Q: What does r2SCAN meta-GGA give for monoclinic Ag$_{3}$Bi$_{2}$SnSe$_{6}$ [C2/m]?
A: The energy above hull is 14 meV/atom, the cohesive energy is 2.95 eV/atom, the states at Fermi level is 0.19 per eV per atom, the unenhanced Sommerfeld coefficient is 5.5 mJ/(mol K²), the density is 7.61 g/cm³ and the formation energy with spin-orbit coupling is -0.273 eV/atom.

Task: estimate the r2SCAN meta-GGA result for Sr(OH)Cl [P63mc].
Answer: isochoric heat capacity (50 K) 22.0 J/(mol K), isochoric heat capacity (100 K) 45.6 J/(mol K), isochoric heat capacity (200 K) 67.6 J/(mol K), isochoric heat capacity (298 K) 77.2 J/(mol K), isochoric heat capacity (600 K) 87.2 J/(mol K) and isochoric heat capacity (1000 K) 90.8 J/(mol K)